Simulation summary

orthorhombic Sr6CuZn5 (Cmmm) by DFT (r2SCAN) -> shear modulus 17.7 GPa, Young's modulus 44.0 GPa, Poisson ratio 0.25, density 4.40 g/cm³, hydrostatic bulk modulus 28.8 GPa, universal anisotropy index 0.07
rhombohedral CuInTe2 (R3m) by PET-OMAD-S (machine-learned potential) -> shear modulus (Hill average) 17.15 GPa, Young's modulus (Hill average) 45.81 GPa, elastic constant C11 75.84 GPa, elastic constant C12 37.23 GPa, elastic constant C13 26.67 GPa, elastic constant C33 85.15 GPa; vs expt.: CuInTe2 (chalcopyrite, I-42d): Young's modulus = 64 GPa (ultrasound)
rhombohedral BaSr5TiRu3TaO18 (R3) by DFT (r2SCAN) -> volume 13 Å³/atom
P6/mmm YCu5(0001) on top of P-3m1 NiTe2(0001) by r2SCAN+rVV10 -> work of separation 1.80 J/m², shortest distance across 2.45 Å, contact potential -0.596 eV
AgMgSn2Se4 (P2/m) by DFT (r2SCAN) -> plasma frequency 3.01 eV, rms Fermi velocity 6.76 ×10⁵ m/s, resistivity times mean free path 37.8 ×10⁻¹⁶ Ω m², lowest plasma frequency 2.68 eV, highest plasma frequency 3.27 eV, resistivity times mean free path along best axis 33.7 ×10⁻¹⁶ Ω m²
Hg0.5Zn0.5S0.3125Se0.6875/In0.9375Ga0.0625P0.9375Sb0.0625 heterojunction, (110) orientation, at the in-plane lattice constant of InP by HSE06 + spin-orbit coupling -> hole barrier from the first layer into the second -0.272 eV, computed first layer's gap 0.935 eV, computed second layer's gap 1.122 eV
hexagonal YScO3 (P63cm) by DFT (r2SCAN) -> elastic constant (C11) 250 GPa, elastic constant (C12) 124 GPa, elastic constant (C13) 107 GPa, elastic constant (C33) 280 GPa, elastic constant (C44) 87.4 GPa
cubic Ba3ZnO (Pm-3m) by r2SCAN+rVV10 -> mean Bader basin volume (Ba) 31.4 Å³, mean Bader basin volume (Zn) 49.5 Å³, mean Bader basin volume (O) 16.1 Å³
(100) tetragonal PdAuAgIn surface (I-4m2), 4.2 Å thick film by DFT (PBEsol) -> density of states within about 0.2 eV of the Fermi level 0.390 states/eV per atom
CsSc16Hf12B6S24 (P2/m) by r2SCAN+rVV10 -> density 6.02 g/cm³, energy above competing phases 29 meV/atom, cohesive energy 6.22 eV/atom, states at Fermi level 0.31 per eV per atom
orthorhombic PNF2 (Cmc21), S on the F site by r2SCAN+rVV10 with HSE06 band edges -> transition level above valence band (+1/0) 1.95 eV, transition level below conduction band (+1/0) 5.71 eV, transition level above valence band (0/-1) 3.31 eV, transition level below conduction band (0/-1) 4.36 eV
rhombohedral LaRhSi2 (R-3m) by DFT (r2SCAN) -> resistivity times mean free path, ρλ (in the basal plane) 16.16 10⁻¹⁶ Ω m², resistivity times mean free path, ρλ (along c) 30.19 10⁻¹⁶ Ω m²
WV3S6Te2 (P3m1) by r2SCAN+rVV10 -> density of states within about 0.4 eV of the Fermi level 0.278 states/eV per atom, spin polarisation near the Fermi level -22.45 %, largest spin moment on one atom 1.051 μB
tetragonal Rb2Li2SeS (P4mm) by r2SCAN+rVV10 -> distance to the next valence band 0.00 eV
α-SrSiO3 (C2/c) by DFT (r2SCAN) -> shear modulus 44 GPa, Young's modulus 113 GPa
tetragonal DyPt2Si2 (P4/nmm) by DFT (r2SCAN) -> states at Fermi level with spin-orbit coupling 0.45 per eV per atom